crystal & space group & method & bulk modulus [GPa] \\
\hline
AgSTeY & P2₁ & r²SCAN+rVV10 & 60 \\